First-principles data

Within r2SCAN, Pd(Si) in amorphous Si33.33O66.67 (at.%) (averaged over sites, Fermi level at the valence band maximum, referenced to fcc Pd and bulk elemental Si) (remark: the same calculation in HSE06 failed its lab check; a learned potential made the glass) is found to have a formation energy for q = +1 of 10.79 eV, a formation energy for q = 0 of 11.10 eV, a formation energy for q = -1 of 13.34 eV and a formation energy for q = -2 of 17.73 eV.